Calculated properties

formula, space group, system, method, calculated Eg [eV]
CeRh2Ge2, I4/mmm, "(100) surface, 6.2 Å film", LDA+SOC, 0.0
half-Heusler GaPtTa, -, uniaxial [110] strain of +1%, rMGGAC, 1.3